Calculated properties

AlScSe₂Te (Imm2) by DFT-LDA -> unit cell volume 244.7 Å³, number of atoms in the cell 10